Computed values

We ran a learned potential, on a structure that it relaxed and DFT didn't on PbHf2O6 (space group P42/mnm) (partner: Ag(001)) and found that its work of adhesion to Ag(001) from a machine-learning potential (structure relaxed with the potential, not with DFT) is 1.38 J m⁻².